{"compound": "rhombohedral Cd₄Hg₃SeTe₆", "space_group": "No. 160", "method": "PET-MAD-S 1.6 (machine-learned potential)", "unit cell volume (hexagonal axes) [Å³]": 1446, "number of formula units Z": 3}
{"compound": "tetragonal Fe₄CoIn₅ intermetallic", "space_group": "No. 123", "method": "PBEsol", "remark": "doubtful", "unit cell volume (Z = 1) [Å³]": 152.2, "volume per atom [Å³]": 15.22}
{"compound": "TiMoSe4", "space_group": "P-6m2", "method": "PBE+D3(BJ)", "unit-cell volume [Å³]": 121.8, "number of atoms in the cell": 6}
{"compound": "EuZnGeS4", "space_group": "Fddd", "method": "revPBE+D3", "unit cell volume [Å³]": 4820, "number of formula units Z": 32}
{"compound": "fluorite TiO₂", "space_group": "No. 225", "method": "PBEsol", "unit cell volume [Å³]": 109.6, "number of atoms in the cell": 12}
{"compound": "tetragonal titanium carbide Ti₂C", "space_group": "No. 141", "method": "r2SCAN", "cell volume (12 atoms) [Å³]": 160.2}
{"compound": "monoclinic CdCN₂", "space_group": "No. 12", "method": "rev-vdW-DF2", "unit cell volume [Å³]": 108.3, "number of atoms in the cell": 8}
{"compound": "Cu4Si2Te5Se", "space_group": "P1", "method": "r2SCAN", "cell volume V [Å³]": 300.9, "number of atoms in the cell": 12}